HSE06 hybrid DFT predicts that C9H10N2O5 (P-1, No. 2) has a theoretical direct band gap of 4.63 eV and a theoretical band-gap energy (incl. SOC) of 4.58 eV.
r2SCAN meta-GGA gives 1T-VS2 (uniaxially strained by +2.4% along [11-20]) a theoretical band-gap energy of 0.00 eV.
r2SCAN meta-GGA gives ZrCuAgAl (F-43m, No. 216) a stiffness matrix element C11 of 156 GPa, a stiffness matrix element C12 of 120 GPa and a stiffness matrix element C44 of 57.1 GPa.
r²SCAN+rVV10 predicts that KLiZn2Cl6 (C2/c, No. 15) has an electric field gradient Vzz at K of -1.61 ×10²¹ V/m², a K-site field-gradient asymmetry parameter of 0.35, an unsigned quadrupole coupling constant (QCC) of K of 2.35 MHz, a maximum potassium nuclear quadrupole resonance (NQR) frequency of 1.20 MHz, an electric field gradient Vzz at Li of -0.073 ×10²¹ V/m² and a Li-site field-gradient asymmetry parameter of 0.37.
SOGGA gives TaFeGa5 (P4/mmm, No. 123) a formation energy of -0.19 eV atom⁻¹.
r2SCAN meta-GGA predicts that Sc3Zn4In2 (C2/m, No. 12) has a N(EF) of 0.55 per eV per atom.
optB86b-vdW predicts that PdSeI2 (P-1, No. 2) has a magnetic moment of 0.00 μ_B/atom.
r²SCAN+U shifted to the HSE06 gap predicts that CoGaWO6 (P42nm, No. 102) has an E_onset (direct absorption, α = 1/μm) of 3.23 eV, a theoretical excess of the optical onset over the energy gap of 0.37 eV, an E_onset (direct absorption, α = 10/μm) of 3.75 eV, an α at 589 nm (direct transitions only) of 0.00 per μm and a η_max of an ideal 0.5 μm thick solar cell (direct transitions only) of 2.4 %.
r2SCAN meta-GGA predicts that WC-type ZrSe (P-6m2) has a daylight transmittance at a film thickness of 200 nm of 0.00 %, a Q_LSP (−ε′/ε″) at 555 nm of 0.00, a reflectance at 555 nm of 46 % and a reflectance contrast between polarisations at 555 nm of 5 points.
HSEsol gives IrSbSe (P21/c, No. 14) a theoretical band-gap energy of 0.83 eV.
r2SCAN meta-GGA predicts that Mg3In2Ga2 (C2/m, No. 12) has a N(EF) of 0.36 per eV per atom.
r²SCAN with spin–orbit coupling predicts that NaLiB4O7 (Fdd2, No. 43) has a valence-band spin splitting Δv of 0.00 meV and a conduction-band spin splitting Δc of 0.00 meV.
r²SCAN+D3(BJ) gives HgCl2 (Pnma, No. 62) a formation energy of -0.80 eV atom⁻¹. Experimentally, it has a formation enthalpy of -224.3 kJ/mol (orthorhombic).
r2SCAN meta-GGA predicts that Ti2TaCo (P4/mmm, No. 123) has a magnetic moment of 0.19 μ_B/atom.
HSE06 hybrid DFT predicts that Y6N5F (C2/m) has a theoretical band-gap energy of 0.00 eV.
r2SCAN meta-GGA predicts that Nb2VMo2ReAl2 (C2, No. 5) has a maximum atomic magnetic moment μ_max of 0.40 μB, a saturation magnetic polarisation Js of 0.03 T, an abs((N_↑ − N_↓)/(N_↑ + N_↓)) at EF of 35 % and a FM stabilisation energy against the most favourable competing order of 7 meV per magnetic atom.